Computed values

| Compound | Symmetry | Functional | Remark | Total magnetic moment [μB per formula unit] |
|---|---|---|---|---|
| iron oxide (Fe2O) | P-3m1, no. 164 | WC | another spin order may be lower | 6.53 |
| ZnInAl4As5Te | Pmn2_1, no. 31 | r2SCAN meta-GGA | - | 0.00 |
| hexagonal W2N3 | - | r2SCAN meta-GGA | - | 0.00 |
| UOCl4 | I4/m, no. 87 | r2SCAN+D4 | - | 0.00 |
| lithium magnesium arsenide (LiMgAs) | F-43m, no. 216 | r2SCAN+rVV10 | - | 0.00 |
| AcMnN2 | I-42d | r2SCAN meta-GGA | - | 0.00 |
| Nd3PbN | Pm-3m | HSE06 hybrid DFT | doubtful: the cells may be in different spin or electronic states, so their differences needn't come from the stated change; other calculations of this phase find no net moment | 11.03 |
| TiV3Sn2Ge2 | P3m1 | DFT-LDA | - | 0.00 |
| RbBa4(AsO4)3 | P6_3, no. 173 | r2SCAN0 | - | 0.00 |
| ErAuCu4 intermetallic | F-43m, no. 216 | LDA+U | other calculations of this phase find no net moment | 3.02 |
| SrCaAl2 intermetallic | Amm2, no. 38 | r2SCAN meta-GGA | - | 0.00 |
| neptunium ruthenium boride (NpRuB4) | Pbam, no. 55 | r2SCAN meta-GGA | the magnetic order is undecided | 3.7 |
| CaIn2Sn | P4/mmm | r2SCAN meta-GGA | - | 0.00 |
| MgNi2Sn2 intermetallic | Cmcm, no. 63 | r2SCAN meta-GGA | - | 0.00 |
| scandium rhodium copper boride (Sc2Rh5CuB2) | I4/mmm, no. 139 | r2SCAN meta-GGA | - | 0.00 |
| Sc2BeB2C | P-6m2, no. 187 | r2SCAN meta-GGA | - | 0.00 |